Simulation summary

formula & symmetry & case & functional & result \\
\hline
rock-salt ScSe & Fm-3m & -0.75% biaxial strain in the (110) plane & HSE06 & softest optical mode frequency at q = 0 (negative if unstable) 247.4 1/cm \\
orthorhombic Cu$_3$Si & #47 & - & r²SCAN & elastic stiffness C11 225 GPa; elastic stiffness C12 132 GPa; elastic stiffness C13 92.4 GPa; elastic stiffness C22 207 GPa; elastic stiffness C23 124 GPa; elastic stiffness C33 290 GPa \\
CeTiO3Cl & C2/m & - & r2SCAN+U & mean atomic volume 16.3 Å³/atom \\
rhombohedral CsTlAg$_2$Br$_6$ & #146 & - & r2SCAN+rVV10 & hole eff. mass (ab plane) 2.1 m_0; hole eff. mass (c direction) 0.84 m_0 \\